Computed values

Formula & Symmetry & Method & Remark & Total spin moment [μB/formula unit] \\
\hline
IrPtSrO$_6$ & No. 149 & r2SCAN & - & 0.00 \\
chalcopyrite BeSnAs2 & I-42d & r²SCAN+rVV10 & - & 0.00 \\
SnMnAgTlBr$_6$ & No. 146 & PBEsol & another spin order may be lower & 5.0 \\
AuMg$_3$Sc$_4$ & No. 123 & r2SCAN & - & 0.00 \\
NiCo$_4$Fe$_5$ & No. 123 & r2SCAN & another spin order may be lower & 22.91 \\
Pd$_4$Ti$_3$Sb$_4$ & No. 215 & PBE & - & 0.00 \\
MnLaAsO$_6$ & No. 149 & HSE06 & other calculations of this phase find no net moment & 3.00 \\
AlHgEu$_2$ & No. 225 & LDA & another spin order may be lower & 14.44 \\
VInO$_3$ & No. 62 & HSE06 & other calculations of this phase find no net moment & 2.0 \\
Pm6CdIn5 & Immm & r2SCAN & 4f moments left out & 0.00 \\
chalcopyrite GaAgSe$_2$ & - & r²SCAN+rVV10 & - & 0.00 \\
InMoB$_2$O$_6$ & No. 15 & r2SCAN & - & 0.00 \\
AlTaSi & No. 43 & r2SCAN & - & 0.00 \\
TaMgO$_3$F & No. 38 & r2SCAN & - & 0.00 \\
Al$_{11}$CrCa & No. 12 & r2SCAN & - & 0.00 \\
Cs2PbGe & I-42d & r²SCANh & - & 0.00 \\
Cr$_2$ZnO$_4$ & No. 227 & r²SCAN+D4 & in its own antiferromagnetic order & 0.00 \\
CrFe2Ni5 & I4/mmm & WC & doubtful & 5.23 \\
TiMoP$_3$O$_{12}$ & No. 9 & r2SCAN & - & 1.00 \\
K3Ga3Sn12Ge8 & Pm-3n & r2SCAN & - & 0.00 \\
CaCs$_2$H$_4$ & No. 139 & r²SCAN+rVV10 & - & 0.00 \\
Be$_5$Se$_4$S & No. 156 & r²SCAN+rVV10 & - & 0.00 \\
Ni$_7$Zr$_2$ & No. 12 & r2SCAN & - & 0.00 \\
GaYCaGe & No. 38 & r2SCAN & - & 0.25 \\
ZrCu$_8$Si$_3$S$_{12}$ & No. 1 & B3LYP & - & 0.00 \\
Au$_5$NiCaAs$_3$ & No. 1 & r2SCAN & - & 0.00 \\
TaScB$_4$ & No. 71 & r2SCAN & - & 0.00 \\
IrCo$_3$ & No. 156 & optB88-vdW & another spin order may be lower & 4.75 \\
Mn3Co3GeSiP & P-6 & r2SCAN & - & 11.6 \\
LiCaP & Imm2 & LAK & - & 0.00 \\
Mn$_3$CrLu$_2$ & No. 63 & PBE & - & 0.00 \\
AlFe$_3$Ta$_2$Sb & No. 160 & r2SCAN & - & 0.00 \\